Task: estimate the DFT-r2SCAN result for WLaC₂ [Pnma, orthorhombic].
Answer: total DOS at the Fermi energy calculated with SOC 0.29 per eV per atom and cohesive energy Ec including the spin-orbit interaction 6.86 eV atom⁻¹

Q: What does r²SCAN and r²SCAN+rVV10 give for BiCaBS₄ [C2/m, monoclinic]?
A: The electronic part of the relative permittivity (εel) is 6.04, the ε_ionic is 20.7, the RI is 2.46, the birefringence is 0.578, the sub-bandgap reflectance is 0.178 and the electronic polarizability volume is 24.1 Å³ per formula unit.

Q: What does DFT-r2SCAN give for Ir₅Sc₂GeSi₂ [P4/mbm, tetragonal]?
A: The maximum ρλ over the transport axes is 61.9 ×10⁻¹⁶ Ω m².

Q: What does r²SCAN+rVV10 give for C₂₆H₃₈CuN₄O₈ [P1, triclinic]?
A: The average volume per atom is 8.9 Å3/atom.

Task: estimate the r²SCAN+rVV10 result for bismuth telluroiodide [P3m1, trigonal].
Answer: Vzz(Bi) 4.75 ×10²¹ V/m², electric field gradient asymmetry η at the bismuth nucleus 0.00, magnitude of CQ(Bi) 48.5 MHz, highest pure quadrupole resonance frequency of bismuth 8.09 MHz, Vzz(Te) -6.53 ×10²¹ V/m² and electric field gradient asymmetry η at the tellurium nucleus 0.00

Q: What does r²SCAN+U give for Pu₂Br₃F [C2/m, monoclinic]?
A: The magnetic moment is 2.00 μB/atom.

Q: What does DFT-r2SCAN give for PdPtAuIn [Pmmm]?
A: The shear elastic modulus is 61.0 GPa, the modulus of elasticity is 164 GPa, the Poisson's ratio ν is 0.34, the density is 15.3 g cm⁻³, the incompressibility K is 173 GPa and the universal elastic anisotropy index is 0.34.

Q: What does DFT-r2SCAN give for TaLa₆O₁₂ [R3̄, rhombohedral] (remark: In frozen waves, with the same functional and other k-points, the mode nearest to the one at 70 cm⁻¹ lies at 86, so that frequency is doubtful)?
A: The wavenumber shift per unit pressure of the highest-lying mode is 6.9 cm-1/GPa, the Grüneisen parameter of the highest-frequency mode is 1.34 and the B is 135 GPa.

Task: estimate the r²SCAN+rVV10 result for the hexagonal ScB₂(112̄0)/kesterite Cu₂ZnSnS₄(100) interface (remark: this method failed a lab check: work of separation).
Answer: work of separation 2.17 J/m²

Q: What does r²SCAN+rVV10 give for AgKSe₂ [C2/c, monoclinic]?
A: The shortest Se–Se bond length is 2.46 angstrom, the closest Ag–Se contact distance is 2.55 angstrom and the closest K–Se contact distance is 3.23 angstrom.

Task: estimate the SevenNet-l3i5 (machine-learned potential) result for Hf6PtAl2 [P-62m] (+1.6% uniaxial strain along [1-100], other dimensions held).
Answer: strain-induced change in total energy 2.599 meV per atom and uniaxial tensile stress (negative in compression) 2.525 GPa

Task: estimate the DFT-r2SCAN result for the (112) Ni₂AcB₂C surface [I4/mmm, tetragonal] (NM calculation).
Answer: electron work function 3.02 eV